Q: What does r²SCAN+rVV10 give for BaAg$_2$Pa$_2$S$_7$ (barium silver protactinium sulfide) [I4/mmm]?
A: The hole mass (in the ab plane) is 0.40 m_e and the hole mass (along c) is 8.1 m_e.

Q: What does r²SCAN with HSE06 band edges give for an interstitial H atom in silicon dicarbodiimide [Pn-3m] (remark: The perfect crystal gains by a distortion that a defect or a carrier set off in another calculation, so it is probably unstable at 0 K, and these numbers are for the undistorted form)?
A: The transition level above valence band (+1/0) is 2.53 eV, the transition level below conduction band (+1/0) is 3.04 eV, the transition level above valence band (0/-1) is 2.63 eV and the transition level below conduction band (0/-1) is 2.93 eV.

Q: What does r²SCANh give for tetragonal CeC2 [I4/mmm]?
A: The lattice constant a is 3.876 Å and the lattice constant c is 6.470 Å.
Measurements on CeC2 (I4/mmm) find a = 3.88, c = 6.49 Å (C11).

Task: estimate the r2SCAN meta-GGA result for ScPt$_2$In$_2$ intermetallic [Pmmn].
Answer: density 10.95 g/cm³, energy above competing phases 10 meV/atom, cohesive energy 4.93 eV/atom and states at Fermi level 0.46 per eV per atom

Task: estimate the Boltzmann equation in r²SCAN result for Ca$_3$FeRhO$_6$ (calcium iron rhodium oxide) [R-3c] (temperature: 300) (remark: without scattering by spins).
Answer: mean lattice thermal conductivity at 300 K by the Boltzmann equation in r2SCAN 4.01 W/(m K), lattice thermal conductivity in its worst direction at 300 K by the Boltzmann equation in r2SCAN 3.25 W/(m K) and ratio of the best direction's lattice thermal conductivity to the worst's at 300 K by the Boltzmann equation in r2SCAN 1.70

Task: estimate the HSE06 hybrid DFT result for BaCuPuS$_3$ (barium copper plutonium sulfide) [Cmcm].
Answer: computed least direct gap 1.28 eV

Q: What does r2SCAN meta-GGA give for ZrCoPt2 [I4/mmm]?
A: The states at Fermi level with spin-orbit coupling is 0.43 per eV per atom and the cohesive energy with spin-orbit coupling is 5.91 eV/atom.

Q: What does r2SCAN meta-GGA give for HfTi4C5 [C2/m]?
A: The density of states within about 0.4 eV of the Fermi level is 0.137 states/eV per atom.